First-principles data

Compound & Symmetry & System & Method & Result \\
\hline
ordered InAs$_{0.5}$SbP$_{2.5}$ & I$\bar{4}$m2 & - & HISS+SOC & D(E) averaged from about 0.2 eV below to about 0.2 eV above E$_{F}$ 0.260 states/eV per atom \\
La$_{2}$NiCuC & P4/mmm & - & DFT-PBEsol & D(E) averaged from about 0.2 eV below to about 0.2 eV above E$_{F}$ 0.832 states/eV per atom; G$_{VRH}$ 35.48 GPa; VRH Young's modulus 94.33 GPa; elastic stiffness constant C$_{11}$ 165.0 GPa; elastic stiffness constant C$_{12}$ 43.65 GPa; elastic stiffness constant C$_{13}$ 45.36 GPa \\
YScZn2 & Fm-3m & - & SCAN & D(E) averaged from about 0.2 eV below to about 0.2 eV above E$_{F}$ 0.851 states/eV per atom; average band velocity magnitude at E$_{F}$ 3.579 10⁵ m/s \\
ordered Ta$_{0.5}$Nb$_{0.5}$W$_{0.5}$Mo$_{0.5}$ & - & film, in (110) orientation,, thickness ~9 Å, Ru replacing the outermost Mo atoms & DFT-r2SCAN & D(E) averaged from about 0.2 eV below to about 0.2 eV above E$_{F}$ 0.769 states/eV per atom \\
ReMo$_{2}$Te$_{6}$ & C2/m & - & rVV10 & D(E) averaged from about 0.2 eV below to about 0.2 eV above E$_{F}$ 0.647 states/eV per atom \\
gadolinium trihydride & P6$_{3}$/mmc & under biaxial strain of +2% in the (0001) plane & DFT-PBEsol & D(E) averaged from about 0.2 eV below to about 0.2 eV above E$_{F}$ 0.039 states/eV per atom; spin polarization around the Fermi energy 34.71 %; maximum site-projected spin moment 6.801 Bohr magnetons; total energy per atom referenced to zero strain 5.517 meV/atom; direction-averaged in-plane stress σ$_{ip}$ (positive for tension) 4.731 GPa \\
FeCoPd$_{2}$ & Pmmm & - & DFT-r2SCAN & D(E) averaged from about 0.2 eV below to about 0.2 eV above E$_{F}$ 0.666 states/eV per atom; average band velocity magnitude at E$_{F}$ 4.158 10⁵ m/s; spin polarization around the Fermi energy -62.10 %; maximum site-projected spin moment 3.223 Bohr magnetons \\
B2 ScZn & Pm-3m & - & DFT-PBEsol & D(E) averaged from about 0.2 eV below to about 0.2 eV above E$_{F}$ 0.958 states/eV per atom; ħω_p (directional average) 4.461 eV; orientation-averaged ρλ product 10.22 10⁻¹⁶ Ω m² \\